Simulation summary

HSE03 gives LaTaNbRu₃ in I4/mmm, No. 139 a density of states within about 0.4 eV of the Fermi energy of 0.486 states/eV per atom.
HSE06 with spin–orbit coupling gives RbMo₃Se₃ in P6₃/m, No. 176 a Seebeck tensor component S_aa at room temperature without doping of 13 μV K⁻¹, a Seebeck tensor component S_aa at 600 K without doping of 9 μV K⁻¹, a Seebeck tensor component S_aa at 900 K without doping of -61 μV K⁻¹, an intrinsic Seebeck coefficient along the c axis at room temperature of -1 μV K⁻¹, an intrinsic Seebeck coefficient along the c axis at 600 K of -3 μV K⁻¹ and an intrinsic Seebeck coefficient along the c axis at 900 K of -4 μV K⁻¹.
DFT (r2SCAN) gives Pt9CuGa2 in P4/mmm a product of resistivity and electron mean free path along the least favourable axis of 11.7 ×10⁻¹⁶ Ω m².
HLE17 predicts that COTe in R3m, No. 160 (at 1 GPa) (remark: doubtful) has an effective mass of electrons of 1.41 m0.
hybrid DFT (HSE06) predicts that Ga_Sb in GaSb (remark: Ga_Sb(0) may not be converged; another spin is within 0.1 eV) has a total magnetic moment in charge state 0 of 0 μB.
DFT (r2SCAN) gives LaPdCu4 in P-6m2 an absorption cross section per particle volume (C_abs/V) for a small sphere immersed in water, 400 to 700 nm of 21 μm²/μm³ and an absorption cross section per particle volume (C_abs/V) for a small sphere immersed in water, 700 to 1350 nm of 5.3 μm²/μm³.
vdW-DF2 gives NaSrZnBi in F4̄3m, No. 216 a Voigt–Reuss–Hill shear modulus of 12.17 GPa, a VRH Young's modulus of 30.94 GPa, an elastic constant C11 of 45.19 GPa, an elastic constant C12 of 11.24 GPa and an elastic constant C44 of 9.71 GPa.
r²SCAN+U predicts that NpSnCl₆ in R3̄, No. 148 has a mean Np Bader volume of 18.5 Å³, a mean Sn Bader volume of 22.3 Å³ and a mean Cl Bader volume of 33.1 Å³.
DFT (PBEsol) predicts that Au₂AgZn in Fm3̄m, No. 225 (at 16 GPa) has a density of states within about 0.2 eV of the Fermi energy of 0.253 states/eV per atom and a ⟨v_F⟩ of 14.21 10⁵ m/s.
DFT (r2SCAN) predicts that La2Rh4Ge3Sb in P-4m2 has a lanthanum electric field gradient (V_zz) of 4.54 ×10²¹ V/m², a La quadrupolar asymmetry parameter η_Q of 0.17, a La NQCC (absolute value) of 22.6 MHz, a highest-frequency La NQR line of 4.83 MHz, an antimony electric field gradient (V_zz) of -16.8 ×10²¹ V/m² and a Sb quadrupolar asymmetry parameter η_Q of 0.00.
r²SCAN+rVV10 gives BaCuPuSe4 in P21/m an atomic volume of 25.2 Å3/atom.
r²SCAN+rVV10 gives RbAg₂IrCl₈ in P1̄, No. 2 a calculated band gap with SOC of 0.00 eV.